Calculated properties

compound, symmetry, case, observed, method, remark, result
BaGaON, Pca21, -, -, hybrid DFT (HSE06), -, electronic dielectric constant 4.41; index of refraction 2.10; birefringence 0.062; normal-incidence reflectivity from ε∞ 0.126; electronic polarizability volume 8.21 Å³ per formula unit
BaLaCd2Zn2, P-3m1, -, -, BLYP, -, formation energy from the elements -0.40 eV per atom
Y2PdSn6, Cmmm, 119Sn Mössbauer effect, -, DFT (r2SCAN), -, mean IS (vs. CaSnO3 or SnO2) 2.11 mm/s
CuCr2Te4, Fd-3m, -, "ordered moment 3.1118 μB (spinel, for Cr, 4.2 K, B site), saturation moment per atom 0.71 μB (approximate value)", DFT (r2SCAN), -, largest local moment 3.09 Bohr magnetons; volume magnetization μ0M 0.36 T; abs(P(EF)) 36 %; E(lowest non-FM order) − E(FM) 29 meV per magnetic atom
Ba4Cu2O7, P21/c, T = 600 K, -, DFT (r2SCAN), -, median phonon MFP for thermal transport 25 nm; median group velocity of heat-carrying phonons 2.5 km/s; median phonon scattering time for heat-carrying modes 8.4 ps
LaRhSi2, P21/m, -, -, rev-vdW-DF2, -, D(E) averaged from about 0.4 eV below to about 0.4 eV above EF 0.562 states/eV per atom
Ca3SiO, Imma, free holes, -, r2SCAN+SOC, "The undoped crystal's own electrons and holes change the coefficient by 10 μV/K or more up to 10¹⁸ per cm³ at 600 K and up to 10¹⁹ at 900 K, and the second set's often at heavier doping and lower temperature too. Those values hang on the gap, and on giving electrons and holes the same relaxation time. r2SCAN usually makes a gap too narrow. HSE06 gives these bands a gap of 0.58 eV", thermoelectric power (TEP) at 600 K with doping of 1e+18 per cubic centimetre 208 uV/K; thermoelectric power (TEP) at 600 K with doping of 1e+19 per cubic centimetre 290 uV/K; thermoelectric power (TEP) at 600 K with doping of 1e+20 per cubic centimetre 131 uV/K; thermoelectric power (TEP) at 600 K with doping of 1e+21 per cubic centimetre 48 uV/K
LuY15O24, C2, -, -, DFT (r2SCAN), signs depend on the cell's orientation, piezoelectric charge constant (d14) -0.1 pC/N; piezoelectric charge constant (d16) -0.1 pC/N; piezoelectric charge constant (d21) 0.0 pC/N; piezoelectric charge constant (d22) 0.0 pC/N; piezoelectric charge constant (d23) -0.1 pC/N; piezoelectric charge constant (d25) 0.0 pC/N
NpHBr2, P63/mmc, -, -, r2SCAN+rVV10 shifted to the HSE06 gap, -, refractive index at 589 nm (E ⊥ c) 2.16; refractive index along the c axis at 589 nm 2.05
Ir3Li, P4/mmm, at the lattice parameters of Ir3Zn, -, v2-sregTM, -, ⟨vF⟩ 4.584 10⁵ m/s
MgCo4O8, C2, -, -, r2SCAN+U shifted to the HSE06 gap, -, refractive index n for 589 nm light polarised at 6° to the c axis 2.62; RI at 589 nm (almost normal to the bc plane) 2.80; index of refraction for b-polarized light (589 nm) 2.84
ordered Ba0.5Ca0.5Te2, P4/nbm, "fluorine dopant on a tellurium site (F_Te), under the most favorable growth conditions for the defect", -, r2SCAN+rVV10 with HSE06 band edges, -, charge-state -1 formation energy (EF at the VB maximum) 1.40 eV
CoSn2F6·6H2O, P-1, -, -, r2SCAN+U+rVV10, -, formation energy relative to the convex hull 0.0 meV atom⁻¹; crystallographic density Dx 3.02 g/cm³; spin-orbit-corrected formation energy per atom -1.530 eV per atom
RbSrPSe4, P21/m, -, -, r2SCAN+rVV10, -, mh* along b 0.37 mₑ; m*h (∥ [10−1]) 7.0 mₑ; hole effective mass mh* at 18° to the [101] axis 13 mₑ
Sn7Si5, Pm, -, -, SCAN, -, atomic volume 27.9 Å3/atom
MgAs2O6, P63/mcm, -, -, DFT (r2SCAN), -, formation energy relative to the convex hull 47 meV atom⁻¹; energy of cohesion 4.44 eV per atom; crystallographic density Dx 4.84 g/cm³